First-principles data

With r2SCAN0, we obtain for Ca11 La3 O14 Sm2 (space group No. 99) a unit cell volume (Z = 1) of 469.8 Å³ and a volume per atom of 15.66 Å³.

Calculations on Al1 In2 O6 Sc1 (space group No. 12) with CAM-B3LYP yield a cell volume V (20 atoms) of 220.3 Å³.

With HSE06+D3, we obtain for WSSe (space group P3m1) a volume of the conventional unit cell (9 atoms) of 172.0 Å³.

Calculations on Br2 Cs1 I1 (space group No. 166) with r2SCAN+rVV10 yield a unit-cell volume (hexagonal axes, 12 atoms) of 460.6 Å³.